{"compound": "Li12NaKS7", "space_group": "I4mm", "method": "r²SCAN+rVV10", "conventional cell volume (42 atoms) [Å³]": 689.6}
{"compound": "Ag2Au2La", "space_group": "I4/mmm", "method": "r2SCAN", "conventional cell volume (10 atoms) [Å³]": 221.4}
{"compound": "Al3AsSb2", "space_group": "Imm2", "method": "r2SCAN", "unit cell volume [Å³]": 326.0, "number of formula units Z": 2, "volume per atom [Å³]": 27.17}
{"compound": "ZnAlAsS", "space_group": "Cm", "method": "r2SCAN", "volume of the unit cell (8 atoms) [Å³]": 169.9, "volume per atom [Å³]": 21.24}
{"compound": "LaNaK2F6", "space_group": "P4/mcc", "method": "PBEsol", "unit cell volume (Z = 2) [Å³]": 359.5, "volume per atom [Å³]": 17.98}
{"compound": "ordered Cd0.5Zn0.5O", "space_group": "P3m1", "method": "SevenNet-0 (machine-learned potential)", "conventional cell volume (4 atoms) [Å³]": 58.44}
{"compound": "ordered Cs0.75Na0.25S", "space_group": "Immm", "method": "PBEsol+D3(BJ)", "unit cell volume (16 atoms) [Å³]": 509.1, "volume per atom [Å³]": 31.82}
{"compound": "Pb2HgSb2", "space_group": "R-3m", "method": "r²SCAN+rVV10", "cell volume V (hexagonal axes) [Å³]": 445.2, "number of formula units Z": 3}